CsHgCl3 (space group P4/mbm), gap: HSE06 by the Bethe-Salpeter equation (on r²SCAN's bands) -> Bethe-Salpeter binding energy Eb of the first singlet exciton 0.316 eV, energy separation from S1 to the first bright excitonic state 55 meV